Simulation summary

According to r2SCAN+U and HSE06, CrSnO4 (C2/m, monoclinic) has an optical dielectric constant of 5.86, an ionic dielectric constant of 18.0, an index of refraction (n) of 2.42, an optical anisotropy Δn of 0.599, a sub-gap reflectivity R of 0.172 and a high-frequency polarizability α∞ of 9.61 Å³ per formula unit.
At the HSE06 level, BiCuO2 (Immm, orthorhombic) shows an optical dielectric constant of 5.51, an index of refraction (n) of 2.35, an optical anisotropy Δn of 0.282, a sub-gap reflectivity R of 0.162 and a high-frequency polarizability α∞ of 9.45 Å³ per formula unit.
According to r²SCAN, LiLaO2 (P21/c, monoclinic) has an optical dielectric constant of 4.14, an ionic dielectric constant of 16.2, an index of refraction (n) of 2.04, an optical anisotropy Δn of 0.022, a sub-gap reflectivity R of 0.116 and a high-frequency polarizability α∞ of 6.40 Å³ per formula unit.
According to r²SCAN, CaSc2TiO6 (R3, rhombohedral) has an optical dielectric constant of 4.49, an ionic dielectric constant of 16.5, an index of refraction (n) of 2.12, an optical anisotropy Δn of 0.075, a sub-gap reflectivity R of 0.129 and a high-frequency polarizability α∞ of 15.2 Å³ per formula unit.
At the HSE06 level, Ba2MnSi2O7 (P-421m) shows an optical dielectric constant of 2.84, an index of refraction (n) of 1.68, an optical anisotropy Δn of 0.006, a sub-gap reflectivity R of 0.065 and a high-frequency polarizability α∞ of 17.0 Å³ per formula unit.
At the HSE06 level, Cu3TeS3Cl (R3m, rhombohedral) shows an optical dielectric constant of 7.00, an index of refraction (n) of 2.65, an optical anisotropy Δn of 0.318, a sub-gap reflectivity R of 0.204 and a high-frequency polarizability α∞ of 25.5 Å³ per formula unit.
According to r²SCAN, NaTlF4 (P3121, trigonal) has an optical dielectric constant of 2.62, an ionic dielectric constant of 6.16, an index of refraction (n) of 1.62, an optical anisotropy Δn of 0.008, a sub-gap reflectivity R of 0.056 and a high-frequency polarizability α∞ of 6.64 Å³ per formula unit.
At the r2SCAN and r2SCAN+rVV10 level, ZnAl2Te2Se2 (P1, triclinic) shows an optical dielectric constant of 6.59, an ionic dielectric constant of 2.53, an index of refraction (n) of 2.57, an optical anisotropy Δn of 0.060, a sub-gap reflectivity R of 0.193 and a high-frequency polarizability α∞ of 29.4 Å³ per formula unit.